| compound | symmetry | method | calculated bandgap [eV] |
|---|---|---|---|
| AcHClI | R3m | r²SCAN+D3(BJ) | 4.38 |